Compound & Space group & Theory & Result \\
\hline
Cs2SiCl6 & Fm-3m & hybrid DFT (HSE06) & conventional cell volume 1130 Å³; number of atoms in the cell 36 \\
InNiTi & Amm2 & DFT (LDA) & unit cell volume 375.3 Å³; number of formula units Z 8; volume per atom 15.64 Å³ \\
SSe$_2$Zn$_3$ & Pm & DFT-PBEsol & cell volume V 255.9 Å³; number of atoms in the cell 12 \\
NaCl-type terbium nitride & - & DFT (r2SCAN) & unit cell volume (Z = 4) 119.8 Å³ \\